Pb2Cu(BO3)2 in P2_1/c
functional: r²SCAN
total spin moment: 1.00 μB per formula unit